When Sr4PtO6 in R-3c is calculated with r2SCAN shifted to the HSE06 gap, the refractive index at 589 nm (across c) is 2.07 and the refractive index at 589 nm (along c) is 2.10. We ran r2SCAN shifted to the HSE06 gap on Pd3NiTl2Se6 in P-3m1 and found that its refractive index at 589 nm (across c) is 4.26 and its refractive index at 589 nm (along c) is 3.98. When Sn3Sr2O8 in C2/m is calculated with r2SCAN shifted to the HSE06 gap, the refractive index at 589 nm (nearly perpendicular to the bc plane) is 1.82, the refractive index at 589 nm (at 9° from c) is 1.85 and the refractive index at 589 nm (along b) is 1.86. When Ce2PdS4 in Fdd2 is calculated with r2SCAN shifted to the HSE06 gap, the refractive index at 589 nm (along a) is 2.51, the refractive index at 589 nm (along b) is 2.78 and the refractive index at 589 nm (along c) is 2.57. When GeB2F8 in C2 is calculated with r2SCAN+rVV10 shifted to the HSE06 gap, the refractive index at 589 nm (along b) is 1.49, the refractive index at 589 nm (at 55° from c) is 1.51 and the refractive index at 589 nm (at 32° from a) is 1.53. We ran r2SCAN shifted to the HSE06 gap on CdTiS3O12 in R3c and found that its refractive index at 589 nm (across c) is 1.79 and its refractive index at 589 nm (along c) is 1.81. When C3H6N7NaO2 in C2/c is calculated with r2SCAN+rVV10 shifted to the HSE06 gap, the refractive index at 589 nm (along c) is 1.44, the refractive index at 589 nm (along b) is 1.74 and the refractive index at 589 nm (perpendicular to the bc plane) is 1.83. When C5H12F5N2P in Cc is calculated with r2SCAN+rVV10 shifted to the HSE06 gap, the refractive index at 589 nm (at 27° from c) is 1.49, the refractive index at 589 nm (along b) is 1.59 and the refractive index at 589 nm (at 35° from a) is 1.65. When Mn7F16 in R-3 is calculated with r2SCAN+U shifted to the HSE06 gap, the refractive index at 589 nm (across c) is 1.61 and the refractive index at 589 nm (along c) is 2.62. We ran r2SCAN+rVV10 shifted to the HSE06 gap on Ca2RaAs2 in P-3m1 and found that its refractive index at 589 nm (across c) is 2.99 and its refractive index at 589 nm (along c) is 2.95. When SrPdSe2O6 in C2/c is calculated with r2SCAN shifted to the HSE06 gap, the refractive index at 589 nm (at 30° from a) is 1.80, the refractive index at 589 nm (at 32° from c) is 2.00 and the refractive index at 589 nm (along b) is 2.04. We ran r2SCAN+rVV10 shifted to the HSE06 gap on ULa2Ba3As6 in C2/m and found that its refractive index at 589 nm (at 9° from a) is 3.30, its refractive index at 589 nm (along b) is 3.74 and its refractive index at 589 nm (nearly perpendicular to the ab plane) is 3.38. We ran r2SCAN shifted to the HSE06 gap+SOC on ZnLiFrTe2 in I-4m2 and found that its refractive index at 589 nm (across c) is 2.71 and its refractive index at 589 nm (along c) is 2.62. When α1-Cr2P2O7 in C2/c is calculated with r2SCAN+U shifted to the HSE06 gap, the refractive index at 589 nm (at 44° from c) is 1.66, the refractive index at 589 nm (at 38° from a) is 1.69 and the refractive index at 589 nm (along b) is 1.72. When AlGaIn2S6 in C2/c is calculated with r2SCAN shifted to the HSE06 gap, the refractive index at 589 nm (at 21° from c) is 2.52, the refractive index at 589 nm (at 52° from a) is 2.56 and the refractive index at 589 nm (along b) is 2.57. When AgTl2Br3Cl in Amm2 is calculated with r2SCAN+rVV10 shifted to the HSE06 gap, the refractive index at 589 nm (along a) is 2.06, the refractive index at 589 nm (along b) is 2.20 and the refractive index at 589 nm (along c) is 2.20.